{"compound": "La4Ni3Ir", "space_group": "R-3m", "method": "r²SCAN", "conventional cell volume (hexagonal axes) [Å³]": 1300, "number of formula units Z": 6}
{"compound": "KH", "space_group": "Fm-3m", "method": "PBE+D3(BJ)", "conventional cell volume [Å³]": 172.8, "number of atoms in the cell": 8}
{"compound": "TaNb2CN2", "space_group": "P-3m1", "method": "LDA", "conventional cell volume [Å³]": 64.18, "number of atoms in the cell": 6}
{"compound": "MgNi3S4", "space_group": "P-43m", "method": "PET-OMat-S (machine-learned potential)", "conventional cell volume [Å³]": 138.0, "number of atoms in the cell": 8}
{"compound": "In2Al4AsPSb4", "space_group": "Cm", "method": "GGA-PBEsol", "conventional cell volume (24 atoms) [Å³]": 680.0}
{"compound": "MgCd2S3", "space_group": "P-3m1", "method": "r2SCAN+D3(BJ)-ATM", "conventional cell volume [Å³]": 115.1, "number of atoms in the cell": 6}
{"compound": "indium monoselenide", "space_group": "C2/m", "method": "r2SCAN+D3(BJ)", "conventional cell volume (Z = 4) [Å³]": 237.7}
{"compound": "calcium pyrotantalate", "space_group": "P21", "method": "r²SCAN", "conventional cell volume (Z = 4) [Å³]": 561.9}
{"compound": "Cs3AsTe3", "space_group": "P21/c", "method": "r2SCAN+rVV10", "conventional cell volume (28 atoms) [Å³]": 1281}
{"compound": "rutile-type tungsten dioxide", "method": "r²SCAN", "conventional cell volume (6 atoms) [Å³]": 65.93}
{"compound": "CrNiTe2", "space_group": "Imm2", "method": "SevenNet-l3i5 (machine-learned potential)", "conventional cell volume [Å³]": 322.5, "number of atoms in the cell": 16}
{"compound": "arsenic(III) selenide", "space_group": "P-3m1", "method": "LDA", "conventional cell volume [Å³]": 110.9, "number of atoms in the cell": 5}
{"compound": "Ni4Pt", "space_group": "I4/m", "method": "r²SCAN", "conventional cell volume (10 atoms) [Å³]": 116.1}
{"compound": "Cu3Tc4O12", "space_group": "Im-3", "method": "r²SCAN", "conventional cell volume (38 atoms) [Å³]": 403.2}
{"compound": "TaNiSi", "space_group": "P-6m2", "method": "GGA-PBEsol", "conventional cell volume (Z = 1) [Å³]": 39.97, "volume per atom [Å³]": 13.32}
{"compound": "Cs2InAgCl6 double perovskite", "space_group": "Fm-3m", "method": "PET-OMat-S (machine-learned potential)", "conventional cell volume (Z = 4) [Å³]": 1212}
{"compound": "BaPt2CuZn4", "space_group": "R-3m", "method": "r²SCAN", "conventional cell volume (hexagonal axes, Z = 3) [Å³]": 444.5, "volume per atom [Å³]": 18.52}
{"compound": "Y3Cu2Ag", "space_group": "P4/mmm", "method": "WC", "conventional cell volume (6 atoms) [Å³]": 126.5, "volume per atom [Å³]": 21.08}
{"compound": "Pb2CdSnTe4", "space_group": "R-3m", "method": "PBE0", "conventional cell volume (hexagonal axes, 24 atoms) [Å³]": 774.0, "volume per atom [Å³]": 32.25}
{"compound": "Pb3Sn2ZnTe6", "space_group": "C2/m", "method": "r²SCAN", "conventional cell volume [Å³]": 775.4, "number of atoms in the cell": 24}
{"compound": "Lu2Sc4Bi3Te3", "space_group": "C2/m", "method": "PET-OMAD-S (machine-learned potential)", "conventional cell volume (Z = 2) [Å³]": 631.3}
{"compound": "Ga5P3Te3", "space_group": "Pc", "method": "HSE", "conventional cell volume (22 atoms) [Å³]": 548.0}
{"compound": "HfTi3VN5", "space_group": "Cm", "method": "GGA-PBE", "conventional cell volume [Å³]": 198.5, "number of atoms in the cell": 20}
{"compound": "Sc2Be6C4O", "space_group": "R-3m", "method": "r²SCAN", "conventional cell volume (hexagonal axes, 39 atoms) [Å³]": 324.5, "volume per atom [Å³]": 8.320}